Simulation summary

According to Boltzmann equation in r2SCAN+U, rhombohedral CuBe₂CoO₄ [R3m] has a share of the lattice thermal conductivity that is tunnelling between modes at 300 K by the Boltzmann equation in r2SCAN+U of 0.19 %, a ratio of the best direction's lattice thermal conductivity to the worst's at 300 K by the Boltzmann equation in r2SCAN+U of 2.30, a lattice thermal conductivity in its worst direction at 300 K by the Boltzmann equation in r2SCAN+U of 54.36 W/(m K), a mean width of the phonons, as a share of their frequency, at 300 K by the Boltzmann equation in r2SCAN+U of 0.64 % and a mean lattice thermal conductivity in r2SCAN+U at 300 K of 101.5 W/(m K).

According to Boltzmann equation in r2SCAN+U, monoclinic NbV₃O₈ [Cm] has a share of the lattice thermal conductivity that is tunnelling between modes at 300 K by the Boltzmann equation in r2SCAN+U of 6.27 % and a mean width of the phonons, as a share of their frequency, in r2SCAN+U at 300 K of 2.1 %.

According to Boltzmann equation in r2SCAN+U, trigonal FeZrSbO₆ [P312] has a share of the lattice thermal conductivity that is tunnelling between modes at 300 K by the Boltzmann equation in r2SCAN+U of 2.30 % and a mean width of the phonons, as a share of their frequency, at 300 K by the Boltzmann equation in r2SCAN+U of 1.34 %.